Simulation summary

- B2PN (space group #122): PBEsol+D3(BJ) unit cell volume (Z = 4) 133.8 Å³
- HfZr3N4O2 (space group Amm2): HSE06 unit cell volume 349.9 Å³, number of formula units Z 2
- Cu2PdNi5Mg8 (space group #10): PBEsol unit cell volume 227.9 Å³, number of formula units Z 1
- yttrium pyrogermanate (space group #12): r2SCAN+rVV10 unit cell volume (Z = 2) 307.3 Å³
- AlAgSeTe (space group #9): MACE-MPA-0 (machine-learned potential) unit cell volume (Z = 4) 454.4 Å³
- Hf3Pb7O20 (space group #13): r2SCAN unit cell volume (Z = 2) 795.0 Å³
- SnSi5Ge6 (space group #5): PBE unit cell volume 558.2 Å³, number of atoms in the cell 24, volume per atom 23.26 Å³
- BAl2PAs2 (space group #44): PET-OMAD-S (machine-learned potential) unit cell volume 223.1 Å³, number of atoms in the cell 12, volume per atom 18.59 Å³
- TiNi3S5 (space group #164): PBE unit cell volume (18 atoms) 313.9 Å³, volume per atom 17.44 Å³
- Ag5FBr4 (space group #139): SevenNet-0 (machine-learned potential) unit cell volume 496.6 Å³, number of atoms in the cell 20
- IrTaP (space group #62): r2SCAN unit cell volume 172.9 Å³, number of formula units Z 4, volume per atom 14.41 Å³
- TlCaSbBr6 (space group #149): r2SCAN unit cell volume 336.3 Å³, number of formula units Z 1
- Al2Ga2PN3 (space group #156): PET-MAD-S 1.6 (machine-learned potential) unit cell volume 103.3 Å³, number of formula units Z 1
- antifluorite sodium sulphide: LDA unit cell volume (12 atoms) 261.8 Å³, volume per atom 21.82 Å³
- Li4Ag2PbSi (space group R-3m): r2SCAN+rVV10 unit cell volume (hexagonal axes) 786.7 Å³, number of atoms in the cell 48, volume per atom 16.39 Å³
- C10H6Te2 (space group #2): r2SCAN+D3(BJ) unit cell volume 453.1 Å³, number of atoms in the cell 36
- NbZr5N5 (space group C2/m): PBEsol unit cell volume (Z = 2) 277.1 Å³
- Al4AgCuNi6 (space group #139): PBEsol unit cell volume (Z = 2) 284.6 Å³
- ZrVSe4 (space group Pc): PBEsol unit cell volume 254.6 Å³, number of atoms in the cell 12, volume per atom 21.22 Å³
- WLiRbO4 (space group #82): LDA unit cell volume (Z = 2) 231.5 Å³, volume per atom 16.54 Å³
- TiZn2Sr2N4 (space group #164): r2SCAN unit cell volume 124.0 Å³, number of formula units Z 1
- monoclinic tantalum trisulfide: r2SCAN+rVV10 unit cell volume 449.8 Å³, number of atoms in the cell 24
- RbKCs6Br4I4 (space group #12): PBEsol unit cell volume 1547 Å³, number of atoms in the cell 32
- HgCu3S8 (space group #12): r2SCAN+rVV10 unit cell volume (Z = 2) 421.0 Å³
- BaSiOSe2 (space group #19): PBE unit cell volume (20 atoms) 526.6 Å³
- titanium oxybromide (space group #59): PBE+D3 unit cell volume (6 atoms) 106.3 Å³
- boron monoselenide (space group #166): HSE06+D3 unit cell volume (hexagonal axes) 184.9 Å³, number of formula units Z 6
- Al2GaPd5 (space group #139): r2SCAN unit cell volume (Z = 2) 230.9 Å³
- A-gadolinia: SevenNet-0+D3(BJ) (machine-learned potential) unit cell volume 70.53 Å³, number of formula units Z 1
- Nb5Rb2O8 (space group #123): r2SCAN unit cell volume (Z = 2) 432.9 Å³
- PtMgAs2 (space group #160): PW91 unit cell volume (hexagonal axes) 299.8 Å³, number of formula units Z 3
- CrMo2TaO6 (space group #146): r2SCAN+rVV10 (remark: doubtful) unit cell volume (hexagonal axes) 319.7 Å³, number of atoms in the cell 30